We ran DFT-r2SCAN on Pd₂PtGe (Fmmm, #69) and found that its Pd 4d partial density of states at the Fermi level per eV per Pd atom is 0.12, its Pt 5d partial density of states at the Fermi level per eV per Pt atom is 0.15, its Ge 4s partial density of states at the Fermi level per eV per Ge atom is 0.037 and its Ge 4p partial density of states at the Fermi level per eV per Ge atom is 0.085.